r2SCAN gives trigonal Li2Na2O6Os (space group P-31m) an E_above_hull of 11 meV/atom, an atomization energy per atom of 4.38 eV per atom, a density ρ of 4.93 g cm⁻³ and a formation enthalpy with spin-orbit coupling of -1.611 eV per atom. r2SCAN gives triclinic Am2CO7Si (space group P-1) an E_above_hull of 0.0 meV/atom, an atomization energy per atom of 6.14 eV per atom, a density ρ of 7.86 g cm⁻³ and a formation enthalpy with spin-orbit coupling of -2.820 eV per atom. r2SCAN+U gives FeCmO3 (space group Pnma) an E_above_hull of 0.0 meV/atom, a density ρ of 9.84 g cm⁻³, a total magnetization of 0.00 μB per formula unit and a formation enthalpy with spin-orbit coupling of -2.703 eV per atom. r2SCAN predicts that tetragonal AcCsO7Ta2 (space group P4/mmm) has an E_above_hull of 0.0 meV/atom, an atomization energy per atom of 6.87 eV per atom, a density ρ of 7.84 g cm⁻³ and a formation enthalpy with spin-orbit coupling of -3.225 eV per atom. r2SCAN+rVV10 predicts that triclinic Ag5Cl12In (space group P-1) has an E_above_hull of 21 meV/atom, an atomization energy per atom of 2.67 eV per atom and a density ρ of 4.14 g cm⁻³. r2SCAN+rVV10 gives Fr2PbBr2Cl2 (space group I4/mmm) an E_above_hull of 1 meV/atom, a density ρ of 5.10 g cm⁻³ and a formation enthalpy with spin-orbit coupling of -1.736 eV per atom. r2SCAN gives orthorhombic BiO5Ra2Rb (space group Immm) an E_above_hull of 0.0 meV/atom, an atomization energy per atom of 4.20 eV per atom, a density ρ of 7.59 g cm⁻³ and a formation enthalpy with spin-orbit coupling of -1.908 eV per atom. r2SCAN+rVV10 gives tetragonal Ca2Cl7Cs2In (space group I4/mmm) an E_above_hull of 58 meV/atom, an atomization energy per atom of 3.84 eV per atom and a density ρ of 3.02 g cm⁻³. r2SCAN+rVV10 predicts that Ba3SrCa2Te6 (space group C2/m) has an E_above_hull of 23 meV/atom, an atomization energy per atom of 4.36 eV per atom, a density ρ of 4.87 g cm⁻³ and a formation enthalpy with spin-orbit coupling of -2.008 eV per atom. r2SCAN+rVV10 predicts that trigonal Ga2Mg2S4Se (space group P-3m1) has an E_above_hull of 42 meV/atom, an atomization energy per atom of 3.91 eV per atom and a density ρ of 3.54 g cm⁻³. r2SCAN gives tetragonal BiO6Sr2Ta (space group P4mm) an E_above_hull of 129 meV/atom, an atomization energy per atom of 5.76 eV per atom, a density ρ of 6.81 g cm⁻³ and a formation enthalpy with spin-orbit coupling of -2.621 eV per atom. r2SCAN+rVV10 gives rhombohedral CsI8In2Tl (space group R-3) an E_above_hull of 14 meV/atom, an atomization energy per atom of 2.52 eV per atom, a density ρ of 4.77 g cm⁻³ and a formation enthalpy with spin-orbit coupling of -0.824 eV per atom. r2SCAN predicts that monoclinic HfLi3Se6V2 (space group C2/m) has an E_above_hull of 1 meV/atom, an atomization energy per atom of 4.30 eV per atom, a density ρ of 5.53 g cm⁻³ and a formation enthalpy with spin-orbit coupling of -1.334 eV per atom. r2SCAN predicts that monoclinic O5PuSr (space group C2/c) has an E_above_hull of 200 meV/atom, an atomization energy per atom of 5.14 eV per atom, a density ρ of 5.68 g cm⁻³ and a formation enthalpy with spin-orbit coupling of -2.495 eV per atom. r2SCAN predicts that triclinic F8Na2Sn3 (space group P1) has an E_above_hull of 66 meV/atom, an atomization energy per atom of 4.01 eV per atom, a density ρ of 4.07 g cm⁻³ and a formation enthalpy with spin-orbit coupling of -2.542 eV per atom. r2SCAN+rVV10 gives C16H24Mn3N22O10 (space group P-1) an E_above_hull of 265 meV/atom, an atomization energy per atom of 4.62 eV per atom and a density ρ of 1.93 g cm⁻³.